DFT results

crystal  symmetry  functional  conventional cell volume [Å³]  number of atoms in the cell
tetragonal NiPt<sub>2</sub>Au  P4mm, No. 99  DFT-r2SCAN  58.88  4